DFT results

r²SCAN+rVV10 predicts that Bi₂InO₄Sc₃ (space group Amm2) has a formation energy of -2.39 eV per atom.
r²SCAN predicts that As₂O₃ (space group P31c) (under 10 GPa) (remark: doubtful: two programs disagree under PBEsol) has a static dielectric constant of 13.5. Experimentally, As2O3 (senarmontite type, Fd-3m) at ambient pressure has a static permittivity of 3.3.
r²SCAN and r²SCAN+rVV10 gives S₅Tl₂ (space group P2₁2₁2₁) a static dielectric constant of 15.7.
r²SCAN predicts that a Ta_Sr center in rock salt OSr (space group Fm3̄m) (site fraction 1/16) (remark: doubtful: the run may have ended in a false, metastable or unconverged electronic or spin state) has a lattice constant a of 5.104 Å, a mean distance from the doped site to its 6 nearest neighbours of 2.145 Å and a change in volume per atom of -3.722 %.
r²SCAN+rVV10 predicts that the (0001) surface of BiSb3Te3 (space group R-3m) (ending in Te over Bi) has a work function of 4.53 eV.
r²SCAN shifted to the HSE06 gap gives Ba₂MoO₆Sr (space group P2₁/c) a refractive index at 589 nm (along b) of 2.18, a refractive index at 589 nm (at 20° from c) of 2.19 and a refractive index at 589 nm (at 15° from a) of 2.20.
r²SCAN predicts that ZrFeSi (space group Pnma) has a mean phonon frequency of 239 cm-1, a Debye temperature of the mean phonon frequency of 458 K, a widest phonon gap of 63 cm-1, a zero point energy of 44.4 meV/atom and an isochoric specific heat at 298 K of 0.378 J/(g K).
r²SCAN gives GeInNi (space group Pbcm) a density of 7.94 g/cm³, an energy above competing phases of 102 meV/atom, a cohesive energy of 3.73 eV/atom and a states at Fermi level of 0.31 per eV per atom.
r²SCAN+rVV10 with HSE06 band edges predicts that a Te_Ga center in Ga₂GeTe (space group I4̄2d) has a transition level above valence band (+1/0) of 0.17 eV, a transition level below conduction band (+1/0) of 0.96 eV, a transition level above valence band (0/-1) of 0.55 eV and a transition level below conduction band (0/-1) of 0.58 eV.
r²SCAN+rVV10 predicts that Ag₃Ba₂MgSb₄ (space group P4̄m2) (remark: metallic, and in good metals electrons carry most of the heat) has a bulk over shear modulus of 2.15, a longitudinal sound speed of 3.66 km/s, a transverse sound speed of 1.96 km/s, a mean sound speed of 2.19 km/s, a Debye temperature of 216 K and a minimum lattice thermal conductivity of 0.46 W/(m K).
r²SCAN predicts that NaNbSe₄Ti (space group Cm) has a volume of 23.6 Å³ per atom.
HSE06 predicts that BaNpO₆Tm (space group P3̄1c) (remark: 4f levels left out) has a calculated band gap of 3.19 eV.
r²SCAN+rVV10 predicts that C14H20Cl2N4O4 (space group P-1) has an elastic constant (C11) of 24.6 GPa, an elastic constant (C12) of 14.0 GPa, an elastic constant (C13) of 7.1 GPa, an elastic constant (C22) of 27.2 GPa, an elastic constant (C23) of 11.2 GPa and an elastic constant (C33) of 15.4 GPa.
r²SCAN+rVV10 with HSE06 band edges gives Tm on Sn's site in α-SnSe (remark: further charges may be stable; 4f levels left out) a transition level above valence band (+1/0) of 1.04 eV and a transition level below conduction band (+1/0) of 0.00 eV.
r²SCAN predicts that Al₂MgO₁₂P₃ (space group Cc) has a volume of 21.0 Å³ per atom.
SevenNet-0 (machine-learned potential) gives CsI₆LaRb₂ (space group R3) a formation energy of -1.69 eV per atom.